{"formula": "hexagonal LiBe3B2", "sg": "#191", "xc": "PBE", "unit cell volume [Å³]": 48.60, "number of formula units Z": 1}
{"formula": "trigonal Bi4As2S3", "sg": "#164", "xc": "r2SCAN+rVV10", "volume of the unit cell (9 atoms) [Å³]": 237.5}
{"formula": "monoclinic Rb2PaF7", "sg": "#15", "xc": "r²SCAN", "conventional cell volume (40 atoms) [Å³]": 663.6}
{"formula": "hexagonal silicon diselenide (SiSe2)", "sg": "#180", "xc": "CHGNet 0.3.0 (machine-learned potential)", "unit cell volume (Z = 3) [Å³]": 315.6}
{"formula": "orthorhombic Hf11Mo", "sg": "#71", "xc": "PBEsol", "cell volume V [Å³]": 503.3, "number of atoms in the cell": 24}
{"formula": "monoclinic ZrTiGeSi3", "sg": "#5", "xc": "PET-MAD-S 1.6 (machine-learned potential)", "unit cell volume [Å³]": 189.6, "number of formula units Z": 2}
{"formula": "Ca7Se6Cl2", "sg": "Fm-3m", "xc": "r2SCAN+rVV10", "unit cell volume [Å³]": 1583, "number of formula units Z": 4}
{"formula": "monoclinic MgZnCdS2Se", "sg": "#9", "xc": "r²SCAN", "unit cell volume [Å³]": 562.6, "number of formula units Z": 4}
{"formula": "trigonal Ca2RhH6", "sg": "#164", "xc": "r²SCAN", "unit-cell volume (Z = 1) [Å³]": 92.70, "volume per atom [Å³]": 10.30}
{"formula": "monoclinic zirconium diselenide (ZrSe2)", "sg": "#11", "xc": "HISS", "volume of the conventional unit cell [Å³]": 139.6, "number of formula units Z": 2}
{"formula": "Ca2PF", "sg": "Pmmn", "xc": "SevenNet-l3i5 (machine-learned potential)", "cell volume V (8 atoms) [Å³]": 176.3, "volume per atom [Å³]": 22.03}
{"formula": "rhombohedral KAg(CN)2", "sg": "#148", "xc": "r²SCAN", "unit-cell volume (hexagonal axes, 54 atoms) [Å³]": 1218, "volume per atom [Å³]": 22.55}
{"formula": "W4Mo", "sg": "C2/m", "xc": "SOGGA", "unit cell volume [Å³]": 155.6, "number of formula units Z": 2}
{"formula": "Ru2ZrGe", "sg": "P4/mmm", "xc": "PET-OMat-S (machine-learned potential)", "volume of the conventional unit cell (4 atoms) [Å³]": 62.10, "volume per atom [Å³]": 15.53}
{"formula": "tetragonal LaIrP", "sg": "#109", "xc": "rev-vdW-DF2", "unit-cell volume (Z = 4) [Å³]": 249.5}
{"formula": "MgGeTe2", "sg": "P4/mmm", "xc": "SCAN+rVV10", "unit cell volume [Å³]": 103.6, "number of atoms in the cell": 4}
{"formula": "monoclinic Hf2SnS6", "sg": "#12", "xc": "PBE+D3(BJ)", "unit cell volume [Å³]": 397.8, "number of formula units Z": 2}
{"formula": "tetragonal Pt2AgCu5", "sg": "#123", "xc": "r²SCAN", "unit cell volume (Z = 1) [Å³]": 105.6}
{"formula": "Pd5Sn", "sg": "C2", "xc": "PET-OMAD-S (machine-learned potential)", "unit cell volume [Å³]": 183.1, "number of formula units Z": 2, "volume per atom [Å³]": 15.26}
{"formula": "orthorhombic Hf5Ru8In5", "sg": "#65", "xc": "r²SCAN", "cell volume V [Å³]": 623.5, "number of formula units Z": 2}
{"formula": "ScBH", "sg": "R-3m", "xc": "r²SCAN", "unit-cell volume (hexagonal axes) [Å³]": 169.6, "number of atoms in the cell": 18}
{"formula": "tetragonal aluminum arsenate (AlAsO4)", "sg": "#82", "xc": "PBE", "cell volume V [Å³]": 204.6, "number of atoms in the cell": 12}
{"formula": "orthorhombic bismuth selenoiodide (BiSeI)", "sg": "#62", "xc": "HSEsol", "conventional cell volume (12 atoms) [Å³]": 388.7, "volume per atom [Å³]": 32.39}
{"formula": "cubic K4HF3", "sg": "#221", "xc": "PET-OMAD-S (machine-learned potential)", "volume of the unit cell (8 atoms) [Å³]": 153.6}